First-principles data

| Compound | Symmetry | Case | Functional | Remark | Result | measured |
|---|---|---|---|---|---|---|
| CsPbPuCl6 | C2 | - | r2SCAN+U | - | mean Cs Bader volume 40.5 Å³; mean Pb Bader volume 24.7 Å³; mean Pu Bader volume 20.7 Å³; mean Cl Bader volume 36.3 Å³ | - |
| Ba3BiSb | P21/c | - | r2SCAN+rVV10 shifted to the HSE06 gap | - | calculated optical absorption onset relative to E_g 0.31 eV; lowest photon energy with direct absorption coefficient α_dir ≥ 10 μm⁻¹ 1.64 eV; absorption coefficient at 589 nm from direct transitions 30 per μm; theoretical maximum power conversion efficiency of a 0.5 μm thick solar cell from direct absorption 22.4 % | - |
| Ta4GaC2P | P-6m2 | - | DFT-r2SCAN | - | real part of the dielectric constant at a wavelength of 633 nm 3.4; imaginary relative permittivity (2nk) at 633 nm 19 | - |
| Sc3CoC4/H-terminated diamond (111) interface | - | - | DFT-r2SCAN | - | specific interface energy γ_i 0.07 J m⁻² | - |
| indium oxyfluoride (InOF) | Pmmn | - | optB86b-vdW | - | total magnetic moment per atom 0.00 μB per atom | - |
| AgZn2GaSe4 | I-42m | F at the Se position (FSe), in the growth regime where the defect forms most readily | r2SCAN with HSE06 band edges | - | defect formation energy of the +1 charge state for E_F at the valence band edge 0.52 eV; defect formation energy of the 0 charge state for E_F at the valence band edge 2.27 eV; defect formation energy of the -1 charge state for E_F at the valence band edge 3.32 eV | - |
| SrGaGe | P6_3/mmc | - | DFT-PBEsol | - | room-temperature resistivity 104.9 micro-ohm cm | - |
| Sr2MgPt4Ge3 | P-4m2 | - | DFT-r2SCAN | - | E_f -0.87 eV per atom | - |
| C11b Cr2Al | I4/mmm | +1% uniaxial strain along [100] | DFT-PBEsol | - | lowest zone-centre optic mode frequency (negative when imaginary) 215.8 cm⁻¹ | - |
| BaSnZrTiO6 | P4mm | -2.25% biaxial strain parallel to (001), zero out-of-plane strain | DFT-r2SCAN | doubtful | CBM effective mass 0.83 m0 | - |
| Li3Cu | Fm-3m | - | MACE-MPA-0 (machine-learned potential) | - | V/N 15.4 Å^3/atom | - |
| VSi5C6 | P3m1 | - | PET-OMat-S (machine-learned potential) | - | lowest zone-centre optic mode frequency (negative when imaginary) 100.4 cm⁻¹ | - |
| Au2Ag6Bi | Immm | +1.5% shear strain between [100] and [001] | DFT-r2SCAN | - | strain energy 0.488 meV per atom; shear component of the stress tensor 0.543 GPa | - |
| cubic CuBr (110) on tetragonal ZnGeAs2 (110) | - | - | r2SCAN+rVV10 with dielectric-dependent hybrid r2SCAN band edges | this method missed its lab check | valence-band offset (CuBr minus ZnGeAs2) -0.82 eV; conduction-band offset (CuBr minus ZnGeAs2) 0.88 eV | - |
| Au7Sn | Fm-3m | - | DFT-r2SCAN | - | E_f 0.01 eV per atom | - |
| K3NbO4 | I4/mmm | - | DFT-r2SCAN | - | E_f -1.97 eV per atom | - |
| Y6AlTe2 | P-62m | (10-10) surface, 14.2 Å film | DFT-PBEsol | - | D(E) averaged from about 0.2 eV below to about 0.2 eV above E_F 1.312 states/eV per atom | - |
| RbBaMnS4 | P2_1/m | - | r2SCAN+rVV10 | - | E_f -1.35 eV per atom | - |
| Pb6SnPTe6 | P1 | widely separated impurity pair | r2SCAN+rVV10 | doubtful: it includes the strain energy of another functional's geometry | pair association energy (negative favors association) 0.148 eV | - |
| ScIn3Se6 | R3 | - | DD-RSH-CAM with spin-orbit coupling | - | calculated E_g 1.35 eV | - |
| Mo2SeS3 | Pm | isolated sheet, 1 ML | r2SCAN+D3(BJ) | doubtful | surface electron affinity 4.44 eV | - |
| CaMgNiF6 | P-31c | for T = 300 K | r2SCAN+U | - | phonon frequency at 50% of cumulative κ_lat (grain size 100 nm) 90 cm⁻¹; phonon frequency at 90% of cumulative κ_lat (grain size 100 nm) 240 cm⁻¹ | - |
| MgZrRhAl | F-43m | - | DFT-r2SCAN | - | E_f -0.64 eV per atom | - |
| scandium(III) oxide (Sc2O3) | R-3c | wavelength: 589 | HSE06 with independent particles | - | optical absorption coefficient at 589 nm (HSE06 bands) 0 per μm; HSE06 high-frequency dielectric constant in the independent-particle approximation 3.80; Abbe number from the HSE06 band structure 42.1 | Sc2O3 (Ia-3): electronic permittivity 4 (square of refractive index) |